Computed values

When Ce2SbO2 (space group I4/mmm) is calculated with r²SCAN, the magnetic moment per atom is 0.31 μ_B/atom.

When Ca₂TiTaO₆ (space group C2/m) is calculated with r2SCAN+U, the magnetic moment per atom is 0.00 μ_B/atom.

When Ra₂CdNpO₆ (space group Fm-3m) is calculated with r2SCAN+U, the magnetic moment per atom is 0.00 μ_B/atom.

Measurements on Fe3Al (Fm-3m) find a saturation moment per atom of 1.3 μB. When D03 triiron aluminide is calculated with HSE06, the magnetic moment per atom is 2.12 μ_B/atom.

We ran r²SCAN on LaTaCuSi (space group C2/m) (remark: the magnetic order is undecided) and found that its magnetic moment per atom is 0.01 μ_B/atom.

We ran r²SCAN on Li₂ZnNiF₇ (space group Ima2) and found that its magnetic moment per atom is 0.00 μ_B/atom.

We ran PBEsol+U+SOC on VGaF6 (space group R-3) (+2.25% biaxial strain in the (0001) plane) and found that its magnetic moment per atom is 0.25 μ_B/atom.

We ran r²SCAN on GaMoO₂ (space group P2₁/m) and found that its magnetic moment per atom is 0.00 μ_B/atom.

We ran r²SCAN on SrLa2Co (space group R3m) (remark: the magnetic order is undecided) and found that its magnetic moment per atom is 0.09 μ_B/atom.

We ran r²SCAN on K3LiPr4Pd24O32 (space group Imm2) (remark: 4f moments left out) and found that its magnetic moment per atom is 0.00 μ_B/atom.

When Co₄Ga (space group R-3m) is calculated with r²SCAN, the magnetic moment per atom is 1.42 μ_B/atom.

We ran r²SCAN on Cs2TcOF5 (space group I4mm) and found that its magnetic moment per atom is 0.22 μ_B/atom.

When Ca₂CeVO₆ (space group P2₁/c) is calculated with r2SCAN+U, the magnetic moment per atom is 0.00 μ_B/atom.

We ran r²SCAN on Cs₂BaNp₂O₇ (space group I4/mmm) and found that its magnetic moment per atom is 0.00 μ_B/atom.

When ordered MgSe₀.₇₅S₀.₂₅ (space group P-43m) is calculated with r²SCAN, the magnetic moment per atom is 0.00 μ_B/atom.

When a hexagonal TbH₃O₃(0001) slab (space group P6₃/m) (7.0 Å film) is calculated with GGA-PBEsol, the magnetic moment per atom is 0.86 μ_B/atom.